{"compound": "PbMg8Hg7Zn16S32", "space_group": "P-42m, No. 111", "method": "r2SCANh", "unit cell volume [Å³]": 1405, "number of atoms in the cell": 64}
{"compound": "ZnHfF6", "space_group": "P42/m, No. 84", "method": "r2SCAN", "unit cell volume (Z = 2) [Å³]": 177.4}
{"compound": "GaIn3As2Sb2", "space_group": "Pm", "method": "r2SCAN+rVV10", "unit cell volume [Å³]": 238.4, "number of atoms in the cell": 8, "volume per atom [Å³]": 29.80}
{"compound": "LaCuOTe", "space_group": "P4/nmm, No. 129", "method": "HSE06", "unit cell volume (Z = 2) [Å³]": 164.3, "volume per atom [Å³]": 20.54}
{"compound": "MnCoH", "space_group": "P4/mmm, No. 123", "method": "PBE", "unit cell volume (3 atoms) [Å³]": 24.72}
{"compound": "ScW2C3", "space_group": "P63/mcm, No. 193", "method": "r2SCAN", "unit cell volume (Z = 4) [Å³]": 255.8}
{"compound": "Cs2SnP2Se6", "space_group": "P21/c", "method": "revPBE", "remark": "it relaxed far from the starting structure", "unit cell volume (Z = 4) [Å³]": 1774, "volume per atom [Å³]": 40.32}
{"compound": "HfNbC2", "space_group": "R-3m, No. 166", "method": "PET-OMAD-S (machine-learned potential)", "unit cell volume (hexagonal axes, 24 atoms) [Å³]": 278.2}
{"compound": "HgBeS2", "space_group": "I-42d, No. 122", "method": "HSE06", "unit cell volume (Z = 4) [Å³]": 306.1, "volume per atom [Å³]": 19.13}
{"compound": "Mg5Ag4", "space_group": "I4/mmm", "method": "r2SCAN", "unit cell volume (Z = 2) [Å³]": 332.5}
{"compound": "Ti3NbO8", "space_group": "P-4m2, No. 115", "method": "PBEsol", "unit cell volume (12 atoms) [Å³]": 118.2}
{"compound": "NiPd3Au6", "space_group": "C2/m, No. 12", "method": "r2SCAN", "unit cell volume (Z = 2) [Å³]": 322.2, "volume per atom [Å³]": 16.11}